Computed values

Crystal & Symmetry & Functional & Elastic constant C12 [GPa] & Elastic constant C44 [GPa] & Largest spin moment on one atom [μB] & Poisson's ratio (Hill average) & Longitudinal speed of sound in a polycrystal [km/s] & Transverse speed of sound in a polycrystal [km/s] \\
\hline
AuCoP & F-43m & PBEsol & 128.7 & 25.51 & 1.051 & 0.403 & 4.331 & 1.745 \\